Simulation summary

Within rVV10, MoPt3S8 (C2/m) (remark: not the ground state) is found to have a unit cell volume of 467.2 Å³ and a number of atoms in the cell of 24.
Within r²SCAN+rVV10, CoZn4 (I4/m) is found to have a unit cell volume of 127.9 Å³, a number of formula units Z of 2 and a volume per atom of 12.79 Å³.
Within MS2, Cr2AlC MAX phase is found to have a unit-cell volume of 86.72 Å³ and a number of atoms in the cell of 8.
VCo4Ge2 (R-3m) was studied in r2SCAN, where its unit cell volume (hexagonal axes, 21 atoms) equals 261.9 Å³.
Within HSE06, RbBeP (P-6m2) is found to have a volume of the conventional unit cell (3 atoms) of 66.91 Å³.
GdHf16V(CN2)9N18 (P3m1) was studied in r2SCAN, where its unit cell volume equals 779.3 Å³ and its number of atoms in the cell equals 63.
Within PET-OMAD-S (machine-learned potential), TaC (Cmcm) is found to have a unit cell volume of 94.72 Å³ and a number of formula units Z of 4.
Hg3Zn2CdS3Se3 (P31m) was studied in r2SCAN, where its conventional cell volume equals 303.4 Å³ and its number of atoms in the cell equals 12.
BaCaZr2O6 (Cmmm) was studied in MACE-MPA-0 (machine-learned potential), where its volume of the unit cell equals 293.1 Å³ and its number of formula units Z equals 2.
Ag7PbP3S12 (P21/c) was studied in PBE+D3, where its volume of the conventional unit cell equals 1924 Å³ and its number of atoms in the cell equals 92.
Within rev-vdW-DF2, TlCaSbTe3 (C2/m) is found to have a unit cell volume of 797.5 Å³ and a number of formula units Z of 4.
YMn2B2 (I4/mmm) was studied in PBEsol, where its unit-cell volume equals 115.4 Å³ and its number of atoms in the cell equals 10.
Within BEEF-vdW, SrAlO3 (Pm-3m) is found to have a unit cell volume of 56.83 Å³ and a number of formula units Z of 1.
Mg2RuAg (P4/mmm) was studied in HSE06, where its cell volume (Z = 1) equals 64.33 Å³.
MgYAlPb2 (P3m1) was studied in HSE06, where its cell volume V equals 135.8 Å³ and its number of formula units Z equals 1.
Within r2SCAN, Ir4CuPt3 (Fmm2) is found to have a unit cell volume (Z = 4) of 462.2 Å³.